Task: estimate the r2SCAN+rVV10 result for Tl₂Ca(CO₃)₂ (R3̄m).
Answer: electron density-of-states effective mass 5.5 mₑ, effective density of states for electrons at room temperature 3.2e+20 cm⁻³, splitting between the lowest and second-lowest conduction bands 0.27 eV, valence-band hole effective mass 3.3 mₑ, m*_DOS,h 4.4 mₑ and 300 K effective density of valence-band states N_V 2.3e+20 cm⁻³

Task: estimate the r2SCAN+rVV10 result for CsAuBi₂ (P2/m).
Answer: cell volume per atom 37.1 A^3/atom

Q: What does r²SCAN give for Mg₄Zn₄TeS₇ (F4̄3m)?
A: The misfit strain for the best simple symmetry-preserving match to GaAs(001) is 0.8 %.

Task: estimate the r²SCAN result for MnAg₂Au (I4/mmm).
Answer: Mn-site V_zz 1.43 ×10²¹ V/m², quadrupole asymmetry parameter for manganese 0.02, size of the Mn NMR quadrupolar coupling C_Q 11.4 MHz, highest nuclear quadrupole resonance frequency of manganese 3.42 MHz, Ag-site V_zz -1.40 ×10²¹ V/m² and quadrupole asymmetry parameter for silver 0.35

Q: What does r²SCAN give for ZrMn₃B₂ (P6/mmm)?
A: The Zr-site V_zz is -1.33 ×10²¹ V/m², the quadrupole asymmetry parameter for zirconium is 0.00, the size of the Zr NMR quadrupolar coupling C_Q is 5.68 MHz, the highest nuclear quadrupole resonance frequency of zirconium is 1.70 MHz, the Mn-site V_zz is -7.38 ×10²¹ V/m² and the quadrupole asymmetry parameter for manganese is 0.42.

Task: estimate the r²SCAN result for Zr₂CO (C2/c).
Answer: unscreened free-carrier plasma energy ħω_p 4.98 eV, minimum unscreened ħω_p over polarizations 3.17 eV, ħω of the lowest plasmon 16.60 eV, plasmonic figure of merit −ε′/ε″ at 633 nm 1.1, solar absorptance at zero transmittance 33 % and visible light transmission (VLT) through a 10 nm film 46 %

Q: What does r²SCAN give for the (100) surface of Mg2Au3Zn (P4/mmm) (ending in half a plane of Mg2Zn over 3 Au)?
A: The tensile surface stress τ averaged over in-plane directions is 1.4 N/m.

Q: What does HSE06 give for FeIr₈ (I4/mmm)?
A: The theoretical electronic band gap is 0.00 eV.

Q: What does r²SCAN give for ScRh₃C (Pm3̄m)?
A: The optical absorption per unit volume of a small spherical particle in water between 400 and 700 nm is 9.5 μm²/μm³ and the optical absorption per unit volume of a small spherical particle in water between 700 and 1350 nm is 3.5 μm²/μm³.

Task: estimate the r²SCAN result for AuGaSb (P1̄).
Answer: DOS at E_F 0.30 per eV per atom

Q: What does r²SCAN give for CoPd₃Cu (C2/m)?
A: The theoretical electronic band gap is 0.00 eV.

Q: What does HSE06 give for the neutral S vacancy (site 6 of 6) in CdHg₃Zn₂S₆ (P3m1) (36-atom cell)?
A: The theoretical max. energy gap near E_F is 0.726 eV and the theoretical gap between the highest occupied and lowest unoccupied levels is 0.726 eV.

Q: What does HSE06 give for AgScS₂ (R3m)?
A: The theoretical lowest direct bandgap is 3.03 eV and the theoretical band gap including spin-orbit coupling is 2.19 eV.

Q: What does r2SCAN+U give for VB₂O₄ (C2/c)?
A: The bulk-to-shear modulus ratio is 1.54, the longitudinal elastic wave velocity (v_l) is 9.68 km s⁻¹, the shear wave velocity is 5.71 km s⁻¹, the mean sound velocity v_m is 6.33 km s⁻¹, the Debye temperature is 941 K and the amorphous limit of the lattice thermal conductivity is 2.9 W/mK.

Task: estimate the r2SCAN+rVV10 result for substitutional P on the Se site (6-fold site) in Ge₂Se₃ (R3̄m) (1 in 21).
Answer: density of states within about 0.4 eV of the Fermi energy 0.371 states/eV per atom

Q: What does r²SCAN give for TiCuZnGa (Pmmm)?
A: The net spin moment is 0.00 μ_B/atom.

Task: estimate the r2SCAN+U result for CaMnAlF₇ (P2/m).
Answer: shear modulus μ 33 GPa and Young modulus 85 GPa

Task: estimate the r²SCAN result for Y₂Ni₄PdAs₃ (P4̄m2).
Answer: 4d-projected local density of states at the Fermi level per eV per yttrium atom 0.43, 3d-projected local density of states at the Fermi level per eV per nickel atom 0.69, 4d-projected local density of states at the Fermi level per eV per palladium atom 0.33, 4s-projected local density of states at the Fermi level per eV per arsenic atom 0.024 and 4p-projected local density of states at the Fermi level per eV per arsenic atom 0.33

Q: What does r2SCAN+rVV10 give for the Al-terminated 211 MAX-type V₂AlC(0001)/Cd(0001) interface?
A: The separation work is 1.36 J/m², the min(W_sep, 2γ_metal) is 0.919 J/m², the contact angle is 0 deg and the equilibrium interfacial distance d_0 is 2.86 Å.

Q: What does GW (G0W0 from PBEsol) give for Mo3Rh (Pm-3n)?
A: The theoretical electronic band gap is 0.00 eV.

Q: What does PBEsol give for a (112̄0)-oriented TlPtAsO₆ surface (P312) (10.2 Å film)?
A: The γ_surf is 1.36 J/m².

Q: What does r²SCAN give for Ag₃Bi₃GeS₈ (R3̄m)?
A: The convex hull distance ΔE_hull is 74 meV atom⁻¹, the cohesive energy (E_coh) is 3.14 eV/atom, the crystal density is 6.18 g/cc and the SOC-corrected formation energy is -0.216 eV/atom.

Q: What does r2SCAN+rVV10 give for an Au(111) contact to 1L MoTe₂?
A: The ideal work of separation (unrelaxed) is 0.784 J/m², the monolayer–substrate separation is 2.84 Å, the WF of the contact is 5.15 eV and the shift of the vacuum level caused by the 2D overlayer is -0.856 eV.

Q: What does PET-OMAD-S (machine-learned potential) give for PdSn₂ (Fm3̄m) (+3% uniaxial strain along [001])?
A: The E(ε) − E(0) is 3.548 meV atom⁻¹ and the uniaxial stress (+ tensile, − compressive) is 1.720 GPa.